Calculated properties

r²SCAN+U predicts that MgFeTi4O10 (space group Amm2) (at 600 K) has a κ_ph of 4.1 W m-1 K-1, a lattice contribution to thermal conductivity in the isotopically pure limit of 4.1 W m-1 K-1, a lattice thermal conductivity at a grain size of 100 nm of 3.3 W m-1 K-1, a thermal diffusivity α (lattice only) of 1.2 mm²/s, an isochoric heat capacity Cv of 3.31 MJ/(m³ K) and an anharmonic phonon linewidth as a percentage of phonon frequency (weighted by heat capacity) of 6.9. r²SCAN+rVV10 gives K4CdAs2 (space group R-3m) (at 300 K) a lattice contribution to the thermal conductivity parallel to a of 1.3 W m-1 K-1, a lattice contribution to the b-axis thermal conductivity of 1.3 W m-1 K-1 and a lattice thermal conductivity along the c axis of 1.1 W m-1 K-1. r²SCAN+rVV10 predicts that BaSrMgSbP (space group Cmc21) (at 600 K) has a κ_ph of 1.4 W m-1 K-1, a lattice contribution to thermal conductivity in the isotopically pure limit of 1.4 W m-1 K-1, a lattice thermal conductivity at a grain size of 100 nm of 1.1 W m-1 K-1, a thermal diffusivity α (lattice only) of 1.1 mm²/s, an isochoric heat capacity Cv of 1.28 MJ/(m³ K) and an anharmonic phonon linewidth as a percentage of phonon frequency (weighted by heat capacity) of 3.0. r²SCAN+rVV10 predicts that Ba2Mn2Bi2O (space group P63/mmc) (at 600 K) has a κ_ph of 1.6 W m-1 K-1, a lattice contribution to thermal conductivity in the isotopically pure limit of 1.7 W m-1 K-1, a lattice thermal conductivity at a grain size of 100 nm of 1.3 W m-1 K-1, a thermal diffusivity α (lattice only) of 1.1 mm²/s, an isochoric heat capacity Cv of 1.44 MJ/(m³ K) and an anharmonic phonon linewidth as a percentage of phonon frequency (weighted by heat capacity) of 3.3. r2SCAN gives stannite-type copper zinc silicon sulfide (at 600 K) a κ_ph of 3.4 W m-1 K-1, a lattice contribution to thermal conductivity in the isotopically pure limit of 3.4 W m-1 K-1, a lattice thermal conductivity at a grain size of 100 nm of 1.9 W m-1 K-1, a thermal diffusivity α (lattice only) of 1.5 mm²/s, an isochoric heat capacity Cv of 2.23 MJ/(m³ K) and an anharmonic phonon linewidth as a percentage of phonon frequency (weighted by heat capacity) of 5.3. r²SCAN+U predicts that Ni(VO)2(PO4)2 (space group P21/c) (at 600 K) has a κ_ph of 2.9 W m-1 K-1, a lattice contribution to thermal conductivity in the isotopically pure limit of 2.9 W m-1 K-1, a lattice thermal conductivity at a grain size of 100 nm of 2.5 W m-1 K-1, a thermal diffusivity α (lattice only) of 0.90 mm²/s, an isochoric heat capacity Cv of 3.21 MJ/(m³ K) and an anharmonic phonon linewidth as a percentage of phonon frequency (weighted by heat capacity) of 3.7. r²SCAN+rVV10 gives Cs2BaThS4 (space group P2/m) (at 300 K) a κ_ph of 1.8 W m-1 K-1, a lattice contribution to thermal conductivity in the isotopically pure limit of 1.8 W m-1 K-1, a lattice thermal conductivity at a grain size of 100 nm of 1.4 W m-1 K-1, a thermal diffusivity α (lattice only) of 1.5 mm²/s, an isochoric heat capacity Cv of 1.17 MJ/(m³ K) and an anharmonic phonon linewidth as a percentage of phonon frequency (weighted by heat capacity) of 1.9. r²SCAN+U predicts that VP2O7 (space group Fdd2) (at 300 K) has a κ_ph of 2.9 W m-1 K-1, a lattice contribution to thermal conductivity in the isotopically pure limit of 2.9 W m-1 K-1, a lattice thermal conductivity at a grain size of 100 nm of 2.4 W m-1 K-1, a thermal diffusivity α (lattice only) of 1.4 mm²/s, an isochoric heat capacity Cv of 2.02 MJ/(m³ K) and an anharmonic phonon linewidth as a percentage of phonon frequency (weighted by heat capacity) of 2.4. r2SCAN predicts that LiBiPd2O4 (space group P4/nmm) (at 300 K) has a lattice contribution to the thermal conductivity parallel to a of 16 W m-1 K-1, a lattice contribution to the b-axis thermal conductivity of 16 W m-1 K-1 and a lattice thermal conductivity along the c axis of 7.2 W m-1 K-1. r²SCAN+U gives SrVSi2O6 (space group C2/c) (at 600 K) a lattice contribution to the thermal conductivity parallel to a of 3.6 W m-1 K-1, a lattice contribution to the b-axis thermal conductivity of 2.9 W m-1 K-1 and a lattice thermal conductivity along the c axis of 4.8 W m-1 K-1. r²SCAN+U gives fayalite (iron orthosilicate) (at 600 K) a κ_ph of 2.3 W m-1 K-1, a lattice contribution to thermal conductivity in the isotopically pure limit of 2.3 W m-1 K-1, a lattice thermal conductivity at a grain size of 100 nm of 2.2 W m-1 K-1, a thermal diffusivity α (lattice only) of 0.69 mm²/s, an isochoric heat capacity Cv of 3.38 MJ/(m³ K) and an anharmonic phonon linewidth as a percentage of phonon frequency (weighted by heat capacity) of 6.7. r²SCAN+U gives Cr2WF8 (space group P-1) (at 300 K) a κ_ph of 2.8 W m-1 K-1, a lattice contribution to thermal conductivity in the isotopically pure limit of 2.8 W m-1 K-1, a lattice thermal conductivity at a grain size of 100 nm of 2.4 W m-1 K-1, a thermal diffusivity α (lattice only) of 1.0 mm²/s, an isochoric heat capacity Cv of 2.70 MJ/(m³ K) and an anharmonic phonon linewidth as a percentage of phonon frequency (weighted by heat capacity) of 5.2. r²SCAN+rVV10 predicts that BaCa2Se3 (space group P-3m1) (at 300 K) has a κ_ph of 5.0 W m-1 K-1, a lattice contribution to thermal conductivity in the isotopically pure limit of 5.3 W m-1 K-1, a lattice thermal conductivity at a grain size of 100 nm of 3.6 W m-1 K-1, a thermal diffusivity α (lattice only) of 3.6 mm²/s, an isochoric heat capacity Cv of 1.38 MJ/(m³ K) and an anharmonic phonon linewidth as a percentage of phonon frequency (weighted by heat capacity) of 1.1. r²SCAN+rVV10 gives orthorhombic SiSe2 (space group Ibam) (at 600 K) a lattice thermal conductivity along the c axis of 6.5 W m-1 K-1. r2SCAN gives BaMg2V2O8 (space group R-3) (at 600 K) a lattice contribution to the thermal conductivity parallel to a of 2.4 W m-1 K-1, a lattice contribution to the b-axis thermal conductivity of 2.4 W m-1 K-1 and a lattice thermal conductivity along the c axis of 1.2 W m-1 K-1. r²SCAN+rVV10 predicts that BaSeS3 (space group Pnma) (at 600 K) has a lattice contribution to the thermal conductivity parallel to a of 0.57 W m-1 K-1, a lattice contribution to the b-axis thermal conductivity of 0.73 W m-1 K-1 and a lattice thermal conductivity along the c axis of 0.70 W m-1 K-1. r²SCAN+rVV10 gives cesium magnesium bromide (space group P63/mmc) (at 300 K) a lattice contribution to the thermal conductivity parallel to a of 0.48 W m-1 K-1, a lattice contribution to the b-axis thermal conductivity of 0.48 W m-1 K-1 and a lattice thermal conductivity along the c axis of 2.0 W m-1 K-1. r²SCAN+rVV10 predicts that Sr2P2Se6 (space group P21/c) (at 600 K) has a κ_ph of 0.74 W m-1 K-1, a lattice contribution to thermal conductivity in the isotopically pure limit of 0.74 W m-1 K-1, a lattice thermal conductivity at a grain size of 100 nm of 0.63 W m-1 K-1, a thermal diffusivity α (lattice only) of 0.48 mm²/s, an isochoric heat capacity Cv of 1.52 MJ/(m³ K) and an anharmonic phonon linewidth as a percentage of phonon frequency (weighted by heat capacity) of 4.1. r2SCAN predicts that La2Al2GeS8 (space group Cmc21) (at 600 K) has a κ_ph of 1.1 W m-1 K-1, a lattice contribution to thermal conductivity in the isotopically pure limit of 1.1 W m-1 K-1, a lattice thermal conductivity at a grain size of 100 nm of 0.88 W m-1 K-1, a thermal diffusivity α (lattice only) of 0.62 mm²/s, an isochoric heat capacity Cv of 1.75 MJ/(m³ K) and an anharmonic phonon linewidth as a percentage of phonon frequency (weighted by heat capacity) of 3.6. r²SCAN+U predicts that MnTiO4 (space group P21/c) (at 600 K) has a κ_ph of 6.8 W m-1 K-1, a lattice contribution to thermal conductivity in the isotopically pure limit of 6.8 W m-1 K-1, a lattice thermal conductivity at a grain size of 100 nm of 5.5 W m-1 K-1, a thermal diffusivity α (lattice only) of 1.8 mm²/s, an isochoric heat capacity Cv of 3.83 MJ/(m³ K) and an anharmonic phonon linewidth as a percentage of phonon frequency (weighted by heat capacity) of 4.5. r2SCAN gives Sr2EuCu2GaO7 (space group Ima2) (at 300 K) a κ_ph of 3.4 W m-1 K-1, a lattice contribution to thermal conductivity in the isotopically pure limit of 3.4 W m-1 K-1, a lattice thermal conductivity at a grain size of 100 nm of 2.7 W m-1 K-1, a thermal diffusivity α (lattice only) of 1.3 mm²/s, an isochoric heat capacity Cv of 2.63 MJ/(m³ K) and an anharmonic phonon linewidth as a percentage of phonon frequency (weighted by heat capacity) of 2.6. r²SCAN+rVV10 predicts that Mn2SnS6 (space group C2/m) (at 600 K) has a κ_ph of 6.6 W m-1 K-1, a lattice contribution to thermal conductivity in the isotopically pure limit of 6.6 W m-1 K-1, a lattice thermal conductivity at a grain size of 100 nm of 4.5 W m-1 K-1, a thermal diffusivity α (lattice only) of 3.2 mm²/s, an isochoric heat capacity Cv of 2.02 MJ/(m³ K) and an anharmonic phonon linewidth as a percentage of phonon frequency (weighted by heat capacity) of 1.9. r²SCAN+U gives SrZnCoF6 (space group P-31c) (at 300 K) a κ_ph of 3.4 W m-1 K-1, a lattice contribution to thermal conductivity in the isotopically pure limit of 3.4 W m-1 K-1, a lattice thermal conductivity at a grain size of 100 nm of 2.7 W m-1 K-1, a thermal diffusivity α (lattice only) of 1.3 mm²/s, an isochoric heat capacity Cv of 2.55 MJ/(m³ K) and an anharmonic phonon linewidth as a percentage of phonon frequency (weighted by heat capacity) of 3.8. r2SCAN predicts that CuGeAsS (space group R3m) (at 300 K) has a κ_ph of 15 W m-1 K-1, a lattice contribution to thermal conductivity in the isotopically pure limit of 15 W m-1 K-1, a lattice thermal conductivity at a grain size of 100 nm of 6.4 W m-1 K-1, a thermal diffusivity α (lattice only) of 7.7 mm²/s, an isochoric heat capacity Cv of 1.90 MJ/(m³ K) and an anharmonic phonon linewidth as a percentage of phonon frequency (weighted by heat capacity) of 1.4. r2SCAN gives Ca3Al2(SeO3)6 (space group R-3c) (at 600 K) a κ_ph of 1.8 W m-1 K-1, a lattice contribution to thermal conductivity in the isotopically pure limit of 1.8 W m-1 K-1, a lattice thermal conductivity at a grain size of 100 nm of 1.5 W m-1 K-1, a thermal diffusivity α (lattice only) of 0.64 mm²/s, an isochoric heat capacity Cv of 2.79 MJ/(m³ K) and an anharmonic phonon linewidth as a percentage of phonon frequency (weighted by heat capacity) of 4.0. r2SCAN gives BiScS3 (space group R3c) (at 300 K) a κ_ph of 2.2 W m-1 K-1, a lattice contribution to thermal conductivity in the isotopically pure limit of 2.2 W m-1 K-1, a lattice thermal conductivity at a grain size of 100 nm of 1.5 W m-1 K-1, a thermal diffusivity α (lattice only) of 1.4 mm²/s, an isochoric heat capacity Cv of 1.60 MJ/(m³ K) and an anharmonic phonon linewidth as a percentage of phonon frequency (weighted by heat capacity) of 3.8. r2SCAN gives Na3AuS2 (space group R-3c) (at 300 K) a κ_ph of 2.0 W m-1 K-1, a lattice contribution to thermal conductivity in the isotopically pure limit of 2.0 W m-1 K-1, a lattice thermal conductivity at a grain size of 100 nm of 1.5 W m-1 K-1, a thermal diffusivity α (lattice only) of 1.2 mm²/s, an isochoric heat capacity Cv of 1.68 MJ/(m³ K) and an anharmonic phonon linewidth as a percentage of phonon frequency (weighted by heat capacity) of 3.8. r2SCAN predicts that Y2ScAlO6 (space group P21/c) (at 300 K) has a lattice contribution to the thermal conductivity parallel to a of 6.9 W m-1 K-1, a lattice contribution to the b-axis thermal conductivity of 6.4 W m-1 K-1 and a lattice thermal conductivity along the c axis of 6.9 W m-1 K-1. r2SCAN gives strontium nitride chloride (space group R-3m) (at 600 K) a κ_ph of 2.0 W m-1 K-1, a lattice contribution to thermal conductivity in the isotopically pure limit of 2.0 W m-1 K-1, a lattice thermal conductivity at a grain size of 100 nm of 1.8 W m-1 K-1, a thermal diffusivity α (lattice only) of 1.1 mm²/s, an isochoric heat capacity Cv of 1.76 MJ/(m³ K) and an anharmonic phonon linewidth as a percentage of phonon frequency (weighted by heat capacity) of 7.4. r²SCAN+rVV10 gives Rb3AsSe4 (space group Pnma) (at 300 K) a κ_ph of 0.37 W m-1 K-1, a lattice contribution to thermal conductivity in the isotopically pure limit of 0.37 W m-1 K-1, a lattice thermal conductivity at a grain size of 100 nm of 0.33 W m-1 K-1, a thermal diffusivity α (lattice only) of 0.31 mm²/s, an isochoric heat capacity Cv of 1.18 MJ/(m³ K) and an anharmonic phonon linewidth as a percentage of phonon frequency (weighted by heat capacity) of 5.2. r2SCAN gives BaCaSn (space group P4/nmm) (at 300 K) a lattice contribution to the thermal conductivity parallel to a of 2.3 W m-1 K-1, a lattice contribution to the b-axis thermal conductivity of 2.3 W m-1 K-1 and a lattice thermal conductivity along the c axis of 1.8 W m-1 K-1. r²SCAN+rVV10 predicts that barium trisulfide (space group P-421m) (at 600 K) has a κ_ph of 1.1 W m-1 K-1, a lattice contribution to thermal conductivity in the isotopically pure limit of 1.1 W m-1 K-1, a lattice thermal conductivity at a grain size of 100 nm of 0.84 W m-1 K-1, a thermal diffusivity α (lattice only) of 0.68 mm²/s, an isochoric heat capacity Cv of 1.64 MJ/(m³ K) and an anharmonic phonon linewidth as a percentage of phonon frequency (weighted by heat capacity) of 7.7.